First-principles data

## HfTiO4 (P-1), O vacancy, site 2i at 0.29 0.04 0.38
r2SCAN with HSE06 band edges results
remark: further charges may be stable
PL FWHM (300 K, hole capture, initial charge +1): 0.65 eV

## alpha-Mg2O4Si, Si antisite on the Mg site, Wyckoff 4c, x = 0.22, y = 0.25, z = 0.49
r2SCAN with HSE06 band edges results
remark: further charges may be stable
PL FWHM (300 K, hole capture, initial charge 0): 0.91 eV

## ordered Mg0.75Hg0.25S (#31), vacancy on the S sublattice, site multiplicity 4, Wyckoff letter b, coordinates 0.24, 0.34, 0.13
r2SCAN with HSE06 band edges results
remark: further charges may be stable
FWHM at 300 K of the luminescence from electron capture by a centre of charge +1: 0.61 eV

## P2Sr2Zn (#72), vacancy on the P sublattice
r2SCAN+rVV10 with HSE06 band edges results
remark: further charges may be stable
FWHM at 300 K of the luminescence from electron capture by a centre of charge +2: 0.36 eV

## AgLaSSe2Sr (#63), vacancy on the Se sublattice
r2SCAN+rVV10 with HSE06 band edges results
remark: further charges may be stable
FWHM at 300 K of the luminescence from electron capture by a centre of charge +2: 0.44 eV

## ordered ZnSe0.5S0.5 (#115), Se antisite on the Zn site
r2SCAN with HSE06 band edges results
PL FWHM (300 K, hole capture, initial charge -1): 0.57 eV

## Ca2O10Si2SnTi (#2), substitutional P on the Si site
r2SCAN with HSE06 band edges results
remark: further charges may be stable
PL FWHM (300 K, hole capture, initial charge 0): 0.71 eV

## Ba2Al2O5 (Imma), Cr on Al's site, site 4e at 0 0.25 0.07
r2SCAN with HSE06 band edges results
remark: The perfect crystal gains by a distortion that a defect or a carrier set off in another calculation, so it is probably unstable at 0 K, and these numbers are for the undistorted form
PL FWHM (300 K, hole capture, initial charge 0): 0.75 eV